Calculated properties

formula, symmetry, method, remark, result, expt.
PbVO₄, Pnnm, r2SCAN+U, -, mass density 5.60 g/cm³; formation energy ΔE_cp relative to the most competing phases 55 meV/atom, -
CuPdSn₈, C222, r²SCAN, -, mass density 7.734 g/cm³; avg. NN distance r_NN 2.780 angstrom; lattice parameter a 6.384 angstrom; unit cell dimension b 11.78 angstrom; c 6.394 angstrom; mean Pd-site bond distance (CN = 8) 2.807 angstrom, -
RbCa₃Ge₄, Pmmn, r²SCAN, -, mass density 3.79 g/cm³; formation energy ΔE_cp relative to the most competing phases 33 meV/atom; E_coh per atom 3.42 eV per atom; DOS at E_F 0.23 per eV per atom, -
Cu₂HgSiTe₂Se₂, C2, r2SCAN+rVV10, -, mass density 6.44 g/cm³; formation energy ΔE_cp relative to the most competing phases 31 meV/atom; E_coh per atom 3.25 eV per atom, -
La₃Pd₅Si, Imma, r2SCAN+rVV10, -, mass density 8.70 g/cm³; formation energy ΔE_cp relative to the most competing phases -3 meV/atom; E_coh per atom 5.32 eV per atom; DOS at E_F 0.47 per eV per atom, -
MgMnTaO₆, P4₂nm, r2SCAN+U, -, mass density 6.19 g/cm³, -
calcite-type barium carbonate, -, r2SCAN+rVV10, -, mass density 3.90 g/cm³; formation energy ΔE_cp relative to the most competing phases 88 meV/atom; E_coh per atom 6.08 eV per atom, "BaCO3 (witherite, Pnma): density = 4.314 g/cm³ (X-ray cell)"
Y3Sc2Mg3, Immm, r²SCAN, -, mass density 3.29 g/cm³, -
Li₃MgCd₄, P4̄m2, r²SCAN, -, mass density 5.437 g/cm³; avg. NN distance r_NN 2.881 angstrom; lattice parameter a 4.689 angstrom; c 6.872 angstrom; mean Cd-site bond distance (CN = 10) 2.987 angstrom, -
InTiWN₂, Amm2, r²SCAN, -, mass density 8.94 g/cm³; E_coh per atom 5.84 eV per atom; DOS at E_F 0.32 per eV per atom, -
Co₃Rh, C2/m, r²SCAN, -, mass density 9.80 g/cm³; E_coh per atom 4.89 eV per atom; DOS at E_F 0.72 per eV per atom, -
a-Al₃₂.₃Nb₃.₄W₁.₉O₆₂.₅, -, r2SCAN+rVV10, a learned potential made the glass, ρ 3.767 g/cm³; Young's modulus of elasticity 141.235 GPa; average number of nearest neighbors per cation 4.785; average bond length 1.831 angstrom; energy of formation ΔE_f -3.105 eV per atom, -
a-Hf₁₇.₅La₁₃.₉Al₅.₁O₆₃.₅, -, r2SCAN+rVV10, a learned potential made the glass, ρ 7.336 g/cm³; Young's modulus of elasticity 111.072 GPa; average number of nearest neighbors per cation 6.227; average bond length 2.234 angstrom; energy of formation ΔE_f -3.691 eV per atom, -
ordered InSb₀.₂₅P₀.₇₅, Pm3̄m, r²SCAN, -, mass density 6.137 g/cm³; avg. NN distance r_NN 2.835 angstrom; lattice parameter a 5.671 angstrom; mean P-site bond distance (CN = 6) 2.835 angstrom, -
Hf₃Ti₃C₂N₃, Cm, r²SCAN, -, mass density 9.44 g/cm³; formation energy ΔE_cp relative to the most competing phases 59 meV/atom; E_coh per atom 7.18 eV per atom; DOS at E_F 0.31 per eV per atom, -
a-Si₂₆.₅Al₅.₈Ta₁.₇O₆₆, -, a learned potential, -, ρ 2.510 g/cm³; atomic density (N) 66.675 atoms/nm³; coordination number averaged over all cations 4.059, -
PtAu₂O₅, P2₁/m, r²SCAN, -, mass density 10.27 g/cm³; formation energy ΔE_cp relative to the most competing phases 85 meV/atom; E_coh per atom 3.58 eV per atom, -
Ba₄Bi₃O₁₁, Amm2, r²SCAN, -, mass density 6.80 g/cm³; formation energy ΔE_cp relative to the most competing phases 78 meV/atom; E_coh per atom 4.50 eV per atom; DOS at E_F 0.15 per eV per atom, -
ordered FeSn₀.₅Ge₀.₅, P3̄m1, r²SCAN, -, mass density 6.52 g/cm³; formation energy ΔE_cp relative to the most competing phases 64 meV/atom; E_coh per atom 4.10 eV per atom; DOS at E_F 0.35 per eV per atom, -
B-tantalum pentoxide, C2/c, r2SCAN+rVV10, -, mass density 8.87 g/cm³; formation energy ΔE_cp relative to the most competing phases -132 meV/atom; E_coh per atom 7.55 eV per atom, Ta2O5 (phase not stated): density = 8.24 g/cm³; Ta2O5 (rhombic): cohesive energy = 7.1745 eV per atom (0 K)
a-In₁₂.₂Sn₁₀.₆Ga₉.₁Zn₇.₅O₆₀.₆, -, r2SCAN+rVV10, a learned potential made the glass, ρ 6.32 g/cm³, -
Y2CoSi2, C2/m, r2SCAN+rVV10, -, mass density 5.19 g/cm³; formation energy ΔE_cp relative to the most competing phases 19 meV/atom; E_coh per atom 5.44 eV per atom; DOS at E_F 0.52 per eV per atom, -
amorphous Fe86B14, -, r²SCAN, a learned potential made the glass, ρ 7.45 g/cm³, -
Ag₂CuAsSe₄, I4̄, r²SCAN, -, mass density 5.72 g/cm³; formation energy ΔE_cp relative to the most competing phases 20 meV/atom; E_coh per atom 2.96 eV per atom, -